Calculated properties

Hf-Nb compound HfNb8 (space group #12) by DFT (r2SCAN) -> formation energy 0.02 eV/atom